Computed values

Q: What does DFT-r2SCAN give for AgAu$_{7}$ (Fm$\bar{3}$m, #225)?
A: The states at Fermi level with spin-orbit coupling is 0.26 per eV per atom.

Q: What does DFT-r2SCAN give for BaAu$_{3}$Ga (P4/nmm, #129)?
A: The states at Fermi level with spin-orbit coupling is 0.24 per eV per atom.